## In2Na2Te3 (C2/m, monoclinic), neutral Te vacancy, Te-rich conditions
r²SCAN results
energy of formation: 2.01 eV

## Bi4CaS7 (Cm, monoclinic)
HSE06 with spin–orbit coupling results
undoped Seebeck coefficient α at 600 K (scattering rate ∝ DOS): -637 μV K⁻¹
undoped Seebeck coefficient α at 900 K (scattering rate ∝ DOS): -524 μV K⁻¹

## Sn2BaP2 (P42mc, tetragonal), (110) face
r²SCAN results
remark: may be polar
E_surf: 0.54 J/m2

## GaCu2Pt5 (Pbam, orthorhombic)
r²SCAN results
NN Pt–Ga separation: 2.58 Å
NN Pt–Cu separation: 2.66 Å

## sulphotsumoite (Bi3Te2S), Bi–Te exchange defect, charge: 0
r²SCAN+rVV10 results
energy cost of swapping two nearby atoms: 0.11 eV

## Ta4InTe8 (R3m, rhombohedral)
HSE06 results
calculated electronic band gap: 0.70 eV

## CuLa2O4 (Cmce, orthorhombic), (110) face, La termination above O, from the bulk band edges
HSE06 results
surface ionization energy: 3.71 eV

## Ga2Cu5La (Immm, orthorhombic)
r²SCAN results
Re(ε) at 633 nm: -14
Im(ε) at 633 nm: 11

## Mg3HfTi2N6 (C2/m)
r²SCAN with spin–orbit coupling results
remark: The undoped crystal's own electrons and holes change the coefficient by 10 μV/K or more up to 10¹⁹ per cm³ at 900 K, and the second set's often at heavier doping and lower temperature too. Those values hang on the gap, and on giving electrons and holes the same relaxation time. r2SCAN usually makes a gap too narrow. HSE06 gives these bands a gap of 1.49 eV
σ/τ (undoped, 600 K): 0.0022 ×10¹⁸ per Ω m s
σ/τ (undoped, 900 K): 0.068 ×10¹⁸ per Ω m s

## WTaAgO6 (R3, rhombohedral), electrons as charge carriers
r²SCAN with spin–orbit coupling results
Seebeck coefficient α for a doping density of 1e+18/cm³ at 900 K: -781 μV K⁻¹
Seebeck coefficient α for a doping density of 1e+19/cm³ at 900 K: -583 μV K⁻¹
Seebeck coefficient α for a doping density of 1e+20/cm³ at 900 K: -385 μV K⁻¹
Seebeck coefficient α for a doping density of 1e+21/cm³ at 900 K: -191 μV K⁻¹

## MgLaZnIn (F-43m)
GGA-PBEsol results
longitudinal sound velocity vl (polycrystalline): 3.730 km/s
transverse elastic wave velocity in the polycrystal: 1.905 km/s
elastic Debye temperature θD: 221.3 K

## SnInPt2Ca (P21/m, monoclinic)
r²SCAN results
reflectance at 450 nm: 52 %
reflectance at 550 nm: 64 %
reflectance at 633 nm: 67 %
reflectance at 650 nm: 68 %

## Tc3Ir (P63/mmc)
r²SCAN results
reflectance dip wavelength: 630 nm
reflectivity at the dip: 57 %

## ordered Zr0.5Ti0.5Se2 (P2/m, monoclinic)
r²SCAN+rVV10 results
average Bader volume per Zr atom: 13.1 Å^3
average Bader volume per Ti atom: 9.7 Å^3
average Bader volume per Se atom: 30.1 Å^3

## MnCu2K3Br9 (P-3m1, trigonal)
r²SCAN+U+rVV10 results
ΔEf: -1.18 eV atom⁻¹

## SnAuPr (P63mc, hexagonal)
r²SCAN results
EFG Vzz (Sn): 8.04 ×10²¹ V/m²
asymmetry parameter of the electric field gradient at Sn: 0.00